DFT results

BaNi2As2 [I4/mmm], in the BaRu2As2 lattice | rSCAN | DOS within ~0.2 eV of EF: 0.726 states/eV per atom
In3Bi2 [P-3m1], on the lattice of In3Sb2 | LDA (VWN) | DOS within ~0.2 eV of EF: 0.393 states/eV per atom
VMn2Si [P4/mmm], under biaxial strain of +3% in the (001) plane | PBEsol+SOC | DOS within ~0.2 eV of EF: 0.753 states/eV per atom | largest local magnetic moment (spin contribution): 0.600 μB | maximum absolute m_orb over all atomic sites: 0.011 μB
CaPtFeSi2 [I-4m2] | DFT (r2SCAN) | DOS within ~0.2 eV of EF: 0.365 states/eV per atom
NiAg2Sn2 [P-6m2] | HSE12 | DOS within ~0.2 eV of EF: 0.252 states/eV per atom
SnNi3S4 [P-43m] | DFT (PBEsol) | DOS within ~0.2 eV of EF: 0.889 states/eV per atom | Voigt–Reuss–Hill shear modulus: 28.92 GPa | Young's modulus E in the Hill approximation: 74.87 GPa | single-crystal elastic constant C11: 107.5 GPa | single-crystal elastic constant C12: 37.34 GPa | single-crystal elastic constant C44: 25.41 GPa
(010)-oriented Au2GeBi2 surface [P-1], 18.0 Å slab | hybrid DFT (HSE06) | DOS within ~0.2 eV of EF: 0.351 states/eV per atom
PtCoO2 [R-3m], -2% uniaxial strain along [1-100] | DFT (PBEsol) | DOS within ~0.2 eV of EF: 0.190 states/eV per atom | Fermi velocity averaged over the Fermi surface: 5.952 10⁵ m/s | energy relative to the unstrained structure: 3.565 meV per atom | uniaxial stress (+ tensile, − compressive): -5.801 GPa
L21 MnCo2Ge | hybrid DFT (HSE06) | DOS within ~0.2 eV of EF: 0.440 states/eV per atom | DOS spin polarization near EF: -24.01 % | largest local magnetic moment (spin contribution): 3.633 μB; vs experimental value: ordered moment = 3.6 μB (L21, for Mn)
lithium hexafluoromolybdate(IV) (Li2MoF6) [P312], under biaxial strain of -0.5% in the (0001) plane | OFR2 | DOS within ~0.2 eV of EF: 0.851 states/eV per atom | DOS spin polarization near EF: 100 % | largest local magnetic moment (spin contribution): 1.699 μB | energy relative to the unstrained structure: 0.277 meV per atom | average in-plane stress (tensile positive): -0.525 GPa
InBPSb [Pmm2] | DFT (r2SCAN) | DOS within ~0.2 eV of EF: 0.203 states/eV per atom
Sc3N2 [P-3m1] | HSEsol+SOC | DOS within ~0.2 eV of EF: 0.248 states/eV per atom
TaNi2In [Fm-3m] | DFT (LDA) | DOS within ~0.2 eV of EF: 0.550 states/eV per atom | Fermi velocity averaged over the Fermi surface: 3.674 10⁵ m/s
Mg5Cu3 [Cmmm] | DFT (PBEsol) | DOS within ~0.2 eV of EF: 0.309 states/eV per atom
VPd3 [Pm-3m] | r²SCAN+rVV10 (remark: not the ground state) | DOS within ~0.2 eV of EF: 1.195 states/eV per atom | Fermi velocity averaged over the Fermi surface: 2.403 10⁵ m/s | DOS spin polarization near EF: 79.45 % | largest local magnetic moment (spin contribution): 1.630 μB
WTiSi2 [Pmn21], -3.6% biaxial strain in the (010) plane | TPSS | DOS within ~0.2 eV of EF: 0.649 states/eV per atom
Zr4NiBi2 [I4/mcm], (101) surface, 9.2 Å film | DFT (r2SCAN) | DOS within ~0.2 eV of EF: 0.910 states/eV per atom
ScAgZn2 [Fm-3m] | DFT (r2SCAN) | DOS within ~0.2 eV of EF: 0.352 states/eV per atom | Fermi velocity averaged over the Fermi surface: 6.239 10⁵ m/s
(010)-oriented Nb2IrPdSi2 surface [Pmc2_1], 14.6 Å slab | DFT (PBEsol) | DOS within ~0.2 eV of EF: 0.711 states/eV per atom
V3Ta2Al [P4/mmm] | optB88-vdW | DOS within ~0.2 eV of EF: 0.989 states/eV per atom
CaScZn4 [Pmmm] | hybrid DFT (HSE06) | DOS within ~0.2 eV of EF: 0.432 states/eV per atom | Voigt–Reuss–Hill shear modulus: 36.90 GPa | Young's modulus E in the Hill approximation: 90.92 GPa | Hill-averaged Poisson ratio: 0.232 | aggregate compressional wave velocity VP: 4.630 km/s | shear sound speed (polycrystalline): 2.734 km/s
(100)-oriented NiCu2Al surface [I4/mmm], 5.3 Å slab | DFT (PBEsol) | DOS within ~0.2 eV of EF: 0.444 states/eV per atom
SrMgInAl2 [Imm2] | hybrid DFT (HSE06) | DOS within ~0.2 eV of EF: 0.223 states/eV per atom
Ti3Nb3Ir2 [Pmm2] | OFR2 | DOS within ~0.2 eV of EF: 0.886 states/eV per atom